First-principles data

Calculations on LiSr2NH2 in Pnma (at 300 K) with r2SCAN yield a median speed of heat-carrying phonons along the lowest-κ direction of 2.2 km s⁻¹ and a median heat-carrier lifetime in the least thermally conductive direction of 31 ps.
With r2SCAN, we obtain for SmCrS3 in Pnma, orthorhombic (T/K = 300) a median speed of heat-carrying phonons along the lowest-κ direction of 2.0 km s⁻¹ and a median heat-carrier lifetime in the least thermally conductive direction of 15 ps.
With r2SCAN, we obtain for AgInW2O8 in C2/c, monoclinic (T/K = 600) a median velocity of phonons carrying heat along the best-conducting direction of 1.9 km s⁻¹ and a median lifetime of heat-carrying phonons along the direction of highest thermal conductivity of 4.3 ps.
Calculations on Ti(IO3)4 in P-1, triclinic (T/K = 300) with r2SCAN+rVV10 yield a median speed of heat-carrying phonons along the lowest-κ direction of 1.4 km s⁻¹ and a median heat-carrier lifetime in the least thermally conductive direction of 2.3 ps.
With r2SCAN, we obtain for CsNaTiO3 in Cmcm, orthorhombic (T/K = 300) a median velocity of phonons carrying heat along the best-conducting direction of 3.6 km s⁻¹ and a median lifetime of heat-carrying phonons along the direction of highest thermal conductivity of 2.2 ps.
Calculations on Ba3Sc2O5Te in P4/mmm (at 300 K) with r2SCAN yield a median speed of heat-carrying phonons along the lowest-κ direction of 1.8 km s⁻¹ and a median heat-carrier lifetime in the least thermally conductive direction of 20 ps.
Calculations on HfCl4 in P2/c, monoclinic (T/K = 300) with r2SCAN+rVV10 yield a median velocity of phonons carrying heat along the best-conducting direction of 1.3 km s⁻¹ and a median lifetime of heat-carrying phonons along the direction of highest thermal conductivity of 7.0 ps.
Calculations on BaBPO5 in P3_221, trigonal (T/K = 600) with r2SCAN yield a median velocity of phonons carrying heat along the best-conducting direction of 2.6 km s⁻¹ and a median lifetime of heat-carrying phonons along the direction of highest thermal conductivity of 0.60 ps.
With r2SCAN+rVV10, we obtain for Cu2CrSe4 in I-42m, tetragonal (T/K = 600) a median speed of heat-carrying phonons along the lowest-κ direction of 1.1 km s⁻¹ and a median heat-carrier lifetime in the least thermally conductive direction of 18 ps.
With r2SCAN+rVV10, we obtain for Rb2SiAs2 in Ibam, orthorhombic (T/K = 300) a median speed of heat-carrying phonons along the lowest-κ direction of 1.2 km s⁻¹ and a median heat-carrier lifetime in the least thermally conductive direction of 6.2 ps.
With r2SCAN+rVV10, we obtain for BiGaAl2S6 in C2/c, monoclinic (T/K = 300) a median speed of heat-carrying phonons along the lowest-κ direction of 0.83 km s⁻¹ and a median heat-carrier lifetime in the least thermally conductive direction of 16 ps.
With r2SCAN, we obtain for RuO(PO4) in C2/c (at 300 K) a median velocity of phonons carrying heat along the best-conducting direction of 3.5 km s⁻¹ and a median lifetime of heat-carrying phonons along the direction of highest thermal conductivity of 7.3 ps.
Calculations on β-CaCr2O4 (T/K = 600) with r2SCAN+U yield a median velocity of phonons carrying heat along the best-conducting direction of 3.1 km s⁻¹ and a median lifetime of heat-carrying phonons along the direction of highest thermal conductivity of 2.5 ps.
Calculations on K2NaAlAs2 in Ibam, orthorhombic (T/K = 300) with r2SCAN+rVV10 yield a median velocity of phonons carrying heat along the best-conducting direction of 1.7 km s⁻¹ and a median lifetime of heat-carrying phonons along the direction of highest thermal conductivity of 6.6 ps.
Calculations on CaAl2S4 in Cccm, orthorhombic (T/K = 600) with r2SCAN yield a median velocity of phonons carrying heat along the best-conducting direction of 2.6 km s⁻¹ and a median lifetime of heat-carrying phonons along the direction of highest thermal conductivity of 1.1 ps.
Calculations on Ca2BN2H in Pnma, orthorhombic (T/K = 600) with r2SCAN yield a median speed of heat-carrying phonons along the lowest-κ direction of 2.0 km s⁻¹ and a median heat-carrier lifetime in the least thermally conductive direction of 2.1 ps.